Calculated properties

## Ta₂Re₂C₂N (P6₃/mmc)
r2SCAN results
cell volume V: 157.8 Å³
number of atoms in the cell: 14

## iridium (Ir) (Cmcm)
PBE results
unit cell volume (4 atoms): 58.33 Å³

## Hf3ZrO (P-1)
r2SCAN results
volume of the unit cell (Z = 2): 184.6 Å³

## Sc₂CuGa₃ (P3m1)
HSE06 results
cell volume: 104.4 Å³
number of atoms in the cell: 6
volume per atom: 17.41 Å³

## La₂Bi₃Te₃I₉ (P31m)
HSE06+D3 results
unit cell volume (Z = 1): 668.4 Å³
volume per atom: 39.32 Å³

## Ba2SbAsO7 (Imma)
r2SCAN results
volume of the conventional unit cell (Z = 4): 610.6 Å³
volume per atom: 13.88 Å³

## Sr2In2O5 (I-42m)
r2SCAN+D4 results
unit cell volume: 287.7 Å³
number of atoms in the cell: 18

## Ba3CaTa2O9 (P-3m1)
HSE06 results
cell volume V: 220.0 Å³
number of atoms in the cell: 15

## SrAl₂TiO₆ (P4/mmm)
MACE-MPA-0 (machine-learned potential) results
unit cell volume: 101.3 Å³
number of atoms in the cell: 10
volume per atom: 10.13 Å³

## BaLi2SiS3Se (P1)
SG4 results
conventional cell volume: 175.2 Å³
number of atoms in the cell: 8
volume per atom: 21.89 Å³

## pilsenite (Bi4Te3) (R-3m)
r2SCAN+rVV10 results
volume of the unit cell (hexagonal axes): 729.8 Å³
number of formula units Z: 3

## AgNaCu₂Se₂ (P3̄m1)
PBEsol results
unit cell volume (6 atoms): 109.8 Å³